DFT results

Within r²SCAN, GdTiSbO<sub>6</sub> (Pna2<sub>1</sub>, #33) is found to have a cell volume V of 429.8 Å³ and a number of formula units Z of 4.

Within r²SCAN, K<sub>2</sub>LaIO<sub>6</sub> (Fm-3m, #225) is found to have a unit cell volume (Z = 4) of 609.6 Å³.

Pd<sub>2</sub>Zn<sub>3</sub> (R-3m, #166) was studied in GGA-PBEsol, where its cell volume (hexagonal axes) equals 207.3 Å³ and its number of formula units Z equals 3.

Hf<sub>4</sub>PbC<sub>2</sub>As (P-6m2, #187) was studied in GGA-PBEsol, where its cell volume V (Z = 1) equals 131.8 Å³.

Within r²SCAN, Zr<sub>2</sub>CoNiSb<sub>2</sub> (P-4m2, #115) is found to have a unit cell volume of 112.9 Å³ and a number of formula units Z of 1.

YIr2Ga2 (I4/mmm) was studied in OFR2, where its conventional cell volume equals 174.4 Å³, its number of atoms in the cell equals 10 and its volume per atom equals 17.44 Å³.

Within GGA-PBE, ScZr<sub>2</sub>TaO<sub>8</sub> (I-4, #82) is found to have a unit-cell volume of 272.5 Å³ and a number of atoms in the cell of 24.

Within GGA-PBEsol, AlPN2 (P-4m2) is found to have a cell volume (Z = 2) of 85.80 Å³.

TiNi<sub>4</sub>S<sub>4</sub> (I-42m, #121) was studied in AM05, where its cell volume equals 272.9 Å³ and its number of formula units Z equals 2.

TiGaAl<sub>2</sub> (I4/mmm, #139) was studied in r²SCAN, where its unit cell volume equals 124.9 Å³ and its number of formula units Z equals 2.

Mg<sub>4</sub>IrNiIn<sub>2</sub> (P-6m2, #187) was studied in MACE-MPA-0 (machine-learned potential), where its volume of the unit cell (8 atoms) equals 155.5 Å³.

LaInGa (P3m1) was studied in r²SCAN, where its volume of the unit cell equals 80.48 Å³, its number of atoms in the cell equals 3 and its volume per atom equals 26.83 Å³.

Ba2AlTaO6 (Fm-3m) was studied in GGA-PBEsol, where its unit cell volume (40 atoms) equals 500.2 Å³ and its volume per atom equals 12.51 Å³.

Within MACE-MPA-0 (machine-learned potential), NiPdTi2 (Pm) is found to have a volume of the conventional unit cell of 58.99 Å³, a number of atoms in the cell of 4 and a volume per atom of 14.75 Å³.

Hg<sub>4</sub>CdTe<sub>5</sub> (P2<sub>1</sub>, #4) was studied in r2SCAN+rVV10, where its cell volume V (60 atoms) equals 2311 Å³.

Within r²SCAN, Sc<sub>2</sub>Al (P6<sub>3</sub>/mmc, #194) is found to have a unit cell volume (Z = 2) of 127.7 Å³ and a volume per atom of 21.29 Å³.